formula	space group	system	theory	remark	result
Ba5SrAu5	C2/m	-	DFT-r2SCAN	-	worst-axis resistivity scaling figure of merit ρ0 × λ 58.2 ×10⁻¹⁶ Ω m²
tetragonal Co4ZnGe6	I-42m	-	DFT-r2SCAN	-	abs(CQ) for Zn 14.0 MHz; highest zero-field quadrupole resonance frequency of the Zn nuclei 4.20 MHz
K4Li3AgSe4	I-42m	-	DFT-PBEsol	-	bulk modulus B0 28 GPa
rhombohedral TlCu2HgBr6	R-3	-	r²SCAN+rVV10	-	N(EF) including spin-orbit coupling 0.63 per eV per atom
triclinic C22H16CuN10O6	P-1	-	r²SCAN+rVV10	-	E_form -0.02 eV per atom
Ag8In3Sb	R3m	-	PET-MAD-S 1.6 (machine-learned potential)	-	volume 20.3 A^3/atom
Pd4Pt4Bi	I4/mmm	-	DFT-r2SCAN	-	per-atom electron population of the occupied Pd(4d) states 9.3; band center ε_4d − EF of occupied Pd states -2.66 eV; per-atom electron population of the occupied Pt(5d) states 9.0; band center ε_5d − EF of occupied Pt states -3.00 eV; per-atom electron population of the occupied Bi(6s) states 1.7; band center ε_6s − EF of occupied Bi states -11.41 eV
tetragonal Cd2MgS2Te	I-4m2	-	DFT (LDA)	-	E_form -0.82 eV per atom
hexagonal Nb4AlSiC2	P-6m2	-	rSCAN	-	E_form -0.66 eV per atom
Cd0.625Zn0.375Se/Zn0.6875Cd0.3125S0.25Se0.75 heterojunction, coherently strained to (001)-oriented InP	-	-	HSE06 with spin–orbit coupling	-	ΔEc (Zn0.6875Cd0.3125S0.25Se0.75 relative to Cd0.625Zn0.375Se) 0.269 eV; ΔEv (Cd0.625Zn0.375Se relative to Zn0.6875Cd0.3125S0.25Se0.75) 0.0188 eV; calculated band gap Eg of Cd0.625Zn0.375Se 1.62 eV; calculated band gap Eg of Zn0.6875Cd0.3125S0.25Se0.75 1.91 eV
BaCaMgBi2	Cmc21	-	r²SCAN with spin–orbit coupling	The undoped crystal's own electrons and holes change the coefficient by 10 μV/K or more up to 10¹⁸ per cm³ at 300 K, up to 10¹⁹ at 600 K and up to 10²⁰ at 900 K, and the second set's often at heavier doping and lower temperature too. Those values, of which some even have their sign reversed, hang on the gap, and on giving electrons and holes the same relaxation time. r2SCAN usually makes a gap too narrow. HSE06 gives these bands a gap of 0.11 eV	thermopower S (undoped, c direction, 300 K) 195 μV K⁻¹; thermopower S (undoped, c direction, 600 K) 146 μV K⁻¹; thermopower S (undoped, c direction, 900 K) 124 μV K⁻¹
cubic Rb2O (111)/cubic GaAs (111)B junction	-	-	r²SCAN+rVV10	-	separation work 1.31 J m-2; shortest interatomic distance across the interface 1.79 Å; interface dipole (ID) -3.42 eV
Zr2Te4O11Cl2	P-1	-	DFT-r2SCAN	-	Eg (r2SCAN, no SOC) 3.49 eV
monoclinic yttrium pyrogermanate	C2/m	electrons as charge carriers	HSE06 with spin–orbit coupling	-	absolute Seebeck coefficient S(T = 600 K) at doping level N = 1e+18 cm⁻³ -481 μV K⁻¹; absolute Seebeck coefficient S(T = 600 K) at doping level N = 1e+19 cm⁻³ -286 μV K⁻¹; absolute Seebeck coefficient S(T = 600 K) at doping level N = 1e+20 cm⁻³ -115 μV K⁻¹
antiperovskite Mn3SnN	Pm-3m	-	r²SCAN with spin–orbit coupling	-	magnetocrystalline anisotropy K -0.96 MJ/m³; anisotropy energy E_ani -0.14 meV per magnetic atom
monoclinic AgGaSeS	Cc	-	AMSET without the carriers' screening of phonons (r²SCAN's bands fitted to HSE06's, with spin-orbit coupling)	-	relative contribution of polar optical phonons to electron scattering in the pure crystal at 300 K 93 %; n-type power factor anisotropy at 300 K (AMSET, best-axis peak over worst-axis value at the same doping) 1.1; peak n-type thermoelectric power factor S²σ at 300 K along the most favorable axis, from AMSET 3.3 μW/(cm K²); σ (AMSET, ne = 10¹⁹ cm⁻³, T = 300 K) 295 S/cm; AMSET-calculated mobility at 300 K for an electron concentration of 10¹⁹ cm⁻³ 184 cm² V⁻¹ s⁻¹
C4H8AgFN8	P-1	-	r²SCAN+rVV10	-	me* (3° from [101]) 0.80 mₑ; conduction-band effective mass 19° off the ac-plane normal 2.6 mₑ; me* (24° from [1−1−1]) 13 mₑ
SrGa2(SeO3)4	P-1	-	DFT-r2SCAN	-	modulus of rigidity (G) 33.8 GPa; modulus of elasticity in tension 85.7 GPa; Poisson's ratio ν 0.27; mass density 4.66 g/cm3; bulk modulus under hydrostatic loading 58.7 GPa; Ranganathan–Ostoja-Starzewski anisotropy index 0.69
MgTi2Ir5B2	P4/mbm	-	DFT-r2SCAN	-	average QTAIM charge of Mg 1.61 e; average QTAIM charge of Ti 1.60 e; average QTAIM charge of Ir -1.03 e; average QTAIM charge of B 0.18 e
trigonal CdZnSe2	P3m1	-	DFT-r2SCAN	-	no 2.516; refractive index for polarisation parallel to the c-axis 2.560
baddeleyite-type titania	-	N on the O site, 4e site at (0.05, 0.74, 0.54), most favorable growth conditions for the defect	r²SCAN with HSE06 band edges	further charges may be stable	defect formation energy ΔHD,q (q = +2, EF = EV) 0.35 eV; defect formation energy ΔHD,q (q = +1, EF = EV) 1.52 eV; defect formation energy ΔHD,q (q = 0, EF = EV) 3.07 eV; defect formation energy ΔHD,q (q = -1, EF = EV) 4.27 eV
rhombohedral Cd4HgSTe4	R3m	-	Stillinger-Weber (force field)	-	lowest zone-center optical phonon frequency (negative if imaginary) 29.07 1/cm
trigonal TiVAt6	P-31m	-	r²SCAN+rVV10	-	CBM effective mass 1.90 mₑ
amorphous Si70Al30 oxynitride with 31% N	-	-	r²SCAN+rVV10	a learned potential made the glass	harmonic cV at 500 K 0.977 kJ/(kg K); harmonic cV at 600 K 1.04 kJ/(kg K)